## rutile SnO₂ (P4₂/mnm), fluorine substitutional on oxygen
DFT-HSE06 results
remark: shallow levels aren't counted
sole stable charge state q: 1 e

## diamond cubic Si (Fd-3m), Ge on Si's site next to Sb on Si's site
DFT-HSE06 results
remark: shallow levels aren't counted
sole stable charge state q: 1 e